formula & symmetry & functional & refractive index at 589 nm (across c) & refractive index at 589 nm (along c) \\
\hline
K2MnSnTe4 & I-42m & r2SCAN+rVV10 shifted to the HSE06 gap & 3.00 & 3.73 \\